Calculated properties

Within r²SCAN-L, Nb5Ir (space group Cmmm) is found to have a volume of the unit cell of 208.3 Å³ and a number of atoms in the cell of 12.